DFT results

Crystal & Space group & Theory & Remark & Result \\
\hline
Mo2WPt6CuNi2 & Cmmm & EAM (force field) & - & unit cell volume (Z = 2) 345.1 Å³ \\
orthorhombic Cu$_4$CdHgCl$_8$ & #38 & PBEsol & - & unit cell volume 642.7 Å³; number of formula units Z 2 \\
orthorhombic SrFeBO$_4$ & #37 & PBE+U & - & unit cell volume (56 atoms) 872.5 Å³; volume per atom 15.58 Å³ \\
LiCa3RuO6 & R-3c & r2SCAN & - & unit cell volume (hexagonal axes, 66 atoms) 786.7 Å³ \\
AgHgSI & Pmma & r²SCAN+rVV10 & - & unit cell volume 459.0 Å³; number of formula units Z 4 \\
trigonal CaAu$_2$AgZn$_2$ & #164 & HSE06 & - & unit cell volume (Z = 1) 117.4 Å³ \\
Ba2AcZr3AsO8 & Pmma & r2SCAN & - & unit cell volume (30 atoms) 498.6 Å³ \\
CsCl-type barium monotelluride & - & PET-OMAD-S (machine-learned potential) & - & unit cell volume (2 atoms) 72.85 Å³ \\
Mg6Pt2Ag & P-3m1 & PET-MAD-S 1.6 (machine-learned potential) & - & unit cell volume (Z = 1) 158.1 Å³; volume per atom 17.57 Å³ \\
orthorhombic Cs$_2$Mn$_4$SnTe$_3$ & #38 & r²SCAN+rVV10 & - & unit cell volume 630.8 Å³; number of atoms in the cell 20 \\
orthorhombic Na$_2$Ta$_2$P$_3$Cl$_3$ & #38 & PET-OMat-S (machine-learned potential) & - & unit cell volume 414.6 Å³; number of atoms in the cell 20 \\
Ga2Al3P2Bi3 & R3m & r2SCAN & - & unit cell volume (hexagonal axes) 809.3 Å³; number of formula units Z 3 \\
tetragonal Ta$_2$AuSi & #123 & HSE06 & - & unit cell volume (4 atoms) 64.53 Å³ \\
Cs2MgF4 & I4/mmm & r2SCAN & - & unit cell volume (14 atoms) 257.5 Å³; volume per atom 18.39 Å³ \\
hexagonal TaAl$_{12}$ & #176 & PBEsol & - & unit cell volume 422.0 Å³; number of atoms in the cell 26; volume per atom 16.23 Å³ \\
AuCl3 & P21/c & PBE & it relaxed far from the starting structure & unit cell volume 546.1 Å³; number of formula units Z 4 \\